When a film of Ti2GaN (0001) (P6_3/mmc) on Ti3O (0001) (P-31c) is calculated with r²SCAN+rVV10, the work of separation (WoS) is 4.77 J/m^2, the minimum distance across the interface d_min is 2.95 Å and the ΔΦ (film relative to the substrate) is 0.16 eV.